Simulation summary

Q: What does r2SCAN+rVV10 give for trigonal Co2 Ir1 La6 (P$\bar{3}$1m) (remark: metallic, and in good metals electrons carry most of the heat)?
A: The Pugh's ductility index (B/G) is 2.93, the compressional wave velocity is 2.24 km/s, the transverse acoustic velocity is 1.08 km/s, the average elastic wave velocity v$_m$ is 1.22 km/s, the θ$_D$ is 115 K and the lower limit of lattice thermal conductivity is 0.24 W m⁻¹ K⁻¹.

Q: What does r2SCAN+rVV10 give for the (121) surface plane of orthorhombic Br2 Co1 (Pnnm)?
A: The surface ionization potential is 6.49 eV.

Task: estimate the r²SCAN result for CaRhPtGa2 (I-4m2).
Answer: Ga 4p orbital occupancy per atom 2.4 and band center ε_4p − E$_F$ of occupied Ga states -3.15 eV

Task: estimate the r²SCAN result for Se replacing As or P at the interface of In$_{0.5}$Ga$_{0.5}$P grown on GaAs(001) (areal density 1.56 × 10¹⁴ cm⁻²).
Answer: energy at the As site in bulk GaAs relative to the main interface site 0.15 eV, energy at the As site in the seventh atomic layer of GaAs relative to the main interface site 0.15 eV, relative energy ΔE at the substitutional As site in the third atomic layer of GaAs (main interface site taken as zero) 0.15 eV, ΔE vs. main interface site (As site, GaAs atomic layer 1) 0.07 eV, ΔE (substituting for P in In$_{0.5}$Ga$_{0.5}$P atomic layer 2, relative to the main interface site) 0.00 eV and energy at the P site in bulk In$_{0.5}$Ga$_{0.5}$P relative to the main interface site -0.02 eV

Task: estimate the r2SCAN+rVV10 with HSE06 band edges result for Li on Hg's site in MgHg3Te4 (P-43m) (in the growth that favours it most).
Answer: energy of formation for net charge +1 with the electron chemical potential at the VBM 1.14 eV, energy of formation for net charge 0 with the electron chemical potential at the VBM 0.76 eV and energy of formation for net charge -1 with the electron chemical potential at the VBM 0.78 eV

Q: What does r²SCAN give for monoclinic Fe1 Ni1 Se4 (P2$_1$/c) (remark: without LO-TO splitting)?
A: The top zone-centre optical mode is 283 cm-1.

Q: What does r2SCAN+rVV10 with HSE06 band edges give for P6$_3$mc GaN(11$\bar{2}$0) covered by I4$_1$md TaAs(001) (remark: this method failed a lab check: a barrier's change between two metals on one substrate)?
A: The electron barrier height is 0.770 eV and the hole barrier height is 2.43 eV.

Q: What does r²SCAN give for orthorhombic Fe3 Ni4 Rh1 (Pmma)?
A: The ρλ product along the least favorable axis is 12.7 ×10⁻¹⁶ Ω m² and the degree of transport spin polarisation is 72 %.

Q: What does r2SCAN+U+rVV10 give for rhombohedral Cl12 Fe3 K1 (R3c)?
A: The average Bader volume per K atom is 19.7 Å³, the average Bader volume per Fe atom is 11.0 Å³ and the average Bader volume per Cl atom is 33.2 Å³.

Q: What does r2SCAN+U give for ErMn2O5 (Pbam) (at 300 K)?
A: The third-order anharmonic force in classically sampled thermal configurations as a percent of the harmonic force is 13, the percentage contribution of four-phonon processes to the scattering of heat-carrying phonons is 4 and the coherence contribution to lattice thermal conductivity in percent is 5.

Task: estimate the HSE06 with spin–orbit coupling result for orthorhombic ordered GeSe$_{0.75}$S$_{0.25}$ (Pmn2$_1$).
Answer: intrinsic a-axis conductivity normalised by the relaxation time τ at 600 K 0.00032 ×10¹⁸ per Ω m s, intrinsic a-axis conductivity normalised by the relaxation time τ at 900 K 0.024 ×10¹⁸ per Ω m s, undoped conductivity σ along lattice vector b divided by scattering time τ at 600 K 0.00018 ×10¹⁸ per Ω m s, undoped conductivity σ along lattice vector b divided by scattering time τ at 900 K 0.014 ×10¹⁸ per Ω m s, relaxation-time-normalized electrical conductivity of the undoped crystal parallel to the c axis at 600 K 0.00012 ×10¹⁸ per Ω m s and relaxation-time-normalized electrical conductivity of the undoped crystal parallel to the c axis at 900 K 0.0093 ×10¹⁸ per Ω m s

Q: What does r²SCAN give for orthorhombic Hf1 Rh1 Zn2 (Pmmn)?
A: The cell volume per atom is 15.4 Å³/atom.

Q: What does r2SCAN+rVV10 and r2SCAN give for orthorhombic Cs1 Sb1 (P2$_1$2$_1$2$_1$)?
A: The max. thickness-shear k² is 2.0 %, the largest effective e$_{31}$ of a substrate-clamped film is 0.17 C/m2 and the largest energy harvesting figure of merit e$_{31}$,f²/ε is 0.37 GPa.

Q: What does r2SCAN+rVV10 give for La3PSe2 (C2/m)?
A: The colour parameter L* is 44, the a* (CIELAB colour) is -6, the yellowness (b*) is -19 and the CIE 1976 a,b chroma is 20.

Q: What does r²SCAN give for tetragonal Pt5 Rh4 Ti4 (I4/m)?
A: The Ti 3d orbital occupancy per atom is 2.7, the band center ε_3d − E$_F$ of occupied Ti states is -2.71 eV, the Rh 4d orbital occupancy per atom is 8.3, the band center ε_4d − E$_F$ of occupied Rh states is -2.64 eV, the Pt 5d orbital occupancy per atom is 8.9 and the band center ε_5d − E$_F$ of occupied Pt states is -4.03 eV.

Task: estimate the r²SCAN result for monoclinic B3 Ca1 Pt6 (Cm).
Answer: plasma frequency 3.40 eV, square root of the mean-square Fermi velocity 4.60 ×10⁵ m/s, resistivity–mean free path product (ρλ) 21.6 ×10⁻¹⁶ Ω m², smallest intraband plasma frequency 2.78 eV, plasma frequency along the direction where it is highest 4.36 eV and electrical resistivity times electron mean free path (ρ·λ) for transport along the best axis 13.5 ×10⁻¹⁶ Ω m²